DFT results

[a hydrogen-like model (on r2SCAN's band mass)] rutile SnO2 (P42/mnm), Cl on O's site (remark: a hydrogen-like estimate): defect's donor level by HSE06, below the conduction-band bottom = 0.02 eV, defect's deepest level by HSE06, from the nearer band edge = 0.02 eV
[the study of a defect in HSE06 (with r2SCAN's lattice and size correction)] AgBS₂ (I-42d), As at the S position (As_S): defect's donor level by HSE06, below the conduction-band bottom = 2.76 eV, defect's acceptor level by HSE06, above the valence-band top = 1.34 eV, defect's deepest level by HSE06, from the nearer band edge = 1.34 eV
[a hydrogen-like model (on r2SCAN+rVV10's band mass)] In₄Sb₃As (P-43m), Cl at the Sb position (Cl_Sb) (remark: a hydrogen-like estimate): defect's donor level by HSE06, below the conduction-band bottom = 0.00 eV, defect's deepest level by HSE06, from the nearer band edge = 0.01 eV
[the study of a defect in HSE06 (with r2SCAN's lattice and size correction)] Al₂CS (I-42d), P at the S position (P_S): defect's donor level by HSE06, below the conduction-band bottom = 2.30 eV, defect's acceptor level by HSE06, above the valence-band top = 0.71 eV, defect's deepest level by HSE06, from the nearer band edge = 0.71 eV